Simulation summary

compound, space group, theory, result
C5H3N3OS, C2/c, r²SCAN+rVV10, absolute value of eQV_zz/h at the sulfur nucleus 26.8 MHz; S NQR frequency ν_NQR (highest line) 13.8 MHz
CsSrVO4, P21/m, r2SCAN, absolute value of eQV_zz/h at the strontium nucleus 31.0 MHz; Sr NQR frequency ν_NQR (highest line) 5.10 MHz; principal component of the electric field gradient at the vanadium site -3.03 ×10²¹ V/m²; EFG asymmetry parameter η at the V site 0.11; absolute value of eQV_zz/h at the vanadium nucleus 3.81 MHz; V NQR frequency ν_NQR (highest line) 0.815 MHz
Ca2MoNi3P4, P-4m2, r2SCAN, absolute value of eQV_zz/h at the molybdenum nucleus 1.11 MHz; Mo NQR frequency ν_NQR (highest line) 0.334 MHz
Hf2BiP, P63/mmc, r2SCAN, absolute value of eQV_zz/h at the bismuth nucleus 117 MHz; Bi NQR frequency ν_NQR (highest line) 19.5 MHz; principal component of the electric field gradient at the phosphorus site -0.02 ×10²¹ V/m²
EuHf(SO4)3, R3c, r2SCAN, absolute value of eQV_zz/h at the hafnium nucleus 220 MHz; Hf NQR frequency ν_NQR (highest line) 47.1 MHz; principal component of the electric field gradient at the sulfur site -4.02 ×10²¹ V/m²; EFG asymmetry parameter η at the S site 0.39; absolute value of eQV_zz/h at the sulfur nucleus 6.75 MHz; S NQR frequency ν_NQR (highest line) 3.46 MHz
Rb2MgP2Se6, P21/c, r²SCAN+rVV10, absolute value of eQV_zz/h at the magnesium nucleus 2.88 MHz; Mg NQR frequency ν_NQR (highest line) 0.859 MHz; principal component of the electric field gradient at the phosphorus site -0.55 ×10²¹ V/m²; EFG asymmetry parameter η at the P site 0.67
La4Al, I4/m, r2SCAN, absolute value of eQV_zz/h at the aluminum nucleus 0.570 MHz; Al NQR frequency ν_NQR (highest line) 0.171 MHz
Mg2Mn(PO4)2, P21/c, r²SCAN+U, absolute value of eQV_zz/h at the manganese nucleus 30.1 MHz; Mn NQR frequency ν_NQR (highest line) 8.66 MHz; principal component of the electric field gradient at the phosphorus site -1.25 ×10²¹ V/m²; EFG asymmetry parameter η at the P site 0.47
Ti2VIr, P4/mmm, r2SCAN, absolute value of eQV_zz/h at the vanadium nucleus 5.77 MHz; V NQR frequency ν_NQR (highest line) 1.24 MHz
Ba3V2O3S4, P63, r2SCAN, absolute value of eQV_zz/h at the oxygen nucleus 0.937 MHz; O NQR frequency ν_NQR (highest line) 0.263 MHz
θ-CuAl2, I4/mcm, r2SCAN, absolute value of eQV_zz/h at the aluminum nucleus 2.98 MHz; Al NQR frequency ν_NQR (highest line) 0.887 MHz
BaSrCa2Pt, P4/mmm, r2SCAN, absolute value of eQV_zz/h at the strontium nucleus 8.21 MHz; Sr NQR frequency ν_NQR (highest line) 1.37 MHz; principal component of the electric field gradient at the calcium site -4.33 ×10²¹ V/m²; EFG asymmetry parameter η at the Ca site 0.01; absolute value of eQV_zz/h at the calcium nucleus 4.27 MHz; Ca NQR frequency ν_NQR (highest line) 0.915 MHz
K2Ca(TeO3)2, R-3m, r2SCAN, absolute value of eQV_zz/h at the oxygen nucleus 6.37 MHz; O NQR frequency ν_NQR (highest line) 1.90 MHz
Cu3Ni(OH)6Br2, R-3m, r²SCAN+U, absolute value of eQV_zz/h at the bromine nucleus 33.3 MHz; Br NQR frequency ν_NQR (highest line) 16.7 MHz
LaCoSi2, R-3m, r2SCAN, absolute value of eQV_zz/h at the cobalt nucleus 16.2 MHz; Co NQR frequency ν_NQR (highest line) 3.47 MHz; principal component of the electric field gradient at the silicon site 1.25 ×10²¹ V/m²; EFG asymmetry parameter η at the Si site 0.00
C8H20N2NiO6, P21/c, r²SCAN+rVV10, absolute value of eQV_zz/h at the nickel nucleus 28.8 MHz; Ni NQR frequency ν_NQR (highest line) 14.9 MHz
Ca3CuGa3Ge2, P-62m, r2SCAN, absolute value of eQV_zz/h at the copper nucleus 2.43 MHz; Cu NQR frequency ν_NQR (highest line) 1.22 MHz; principal component of the electric field gradient at the gallium site -4.94 ×10²¹ V/m²; EFG asymmetry parameter η at the Ga site 0.01; absolute value of eQV_zz/h at the gallium nucleus 20.4 MHz; Ga NQR frequency ν_NQR (highest line) 10.2 MHz
K2CrSnBr6, P21/c, r²SCAN+U+rVV10, absolute value of eQV_zz/h at the chromium nucleus 32.1 MHz; Cr NQR frequency ν_NQR (highest line) 16.8 MHz; principal component of the electric field gradient at the tin site -5.68 ×10²¹ V/m²; EFG asymmetry parameter η at the Sn site 0.48
Sr4Sb3, I-43d, r²SCAN+rVV10, absolute value of eQV_zz/h at the antimony nucleus 61.9 MHz; Sb NQR frequency ν_NQR (highest line) 18.6 MHz
LaZnInSe3, P21/m, r²SCAN+rVV10, absolute value of eQV_zz/h at the zinc nucleus 6.70 MHz; Zn NQR frequency ν_NQR (highest line) 1.98 MHz; principal component of the electric field gradient at the indium site -5.70 ×10²¹ V/m²; EFG asymmetry parameter η at the In site 0.89; absolute value of eQV_zz/h at the indium nucleus 106 MHz; In NQR frequency ν_NQR (highest line) 16.5 MHz
beta-copper(I) iodide, P-3m1, r²SCAN+rVV10, absolute value of eQV_zz/h at the iodine nucleus 321 MHz; I NQR frequency ν_NQR (highest line) 96.2 MHz
SrPd4CuIn2, R-3m, r2SCAN, absolute value of eQV_zz/h at the copper nucleus 8.58 MHz; Cu NQR frequency ν_NQR (highest line) 4.29 MHz; principal component of the electric field gradient at the indium site 10.2 ×10²¹ V/m²; EFG asymmetry parameter η at the In site 0.00; absolute value of eQV_zz/h at the indium nucleus 190 MHz; In NQR frequency ν_NQR (highest line) 31.6 MHz
La8Sb3AsTe4, R-3m, r²SCAN+rVV10, absolute value of eQV_zz/h at the arsenic nucleus 7.56 MHz; As NQR frequency ν_NQR (highest line) 3.78 MHz
C26H28Cl2CuN4Se4, P-1, r²SCAN+rVV10, absolute value of eQV_zz/h at the chlorine nucleus 25.3 MHz; Cl NQR frequency ν_NQR (highest line) 12.8 MHz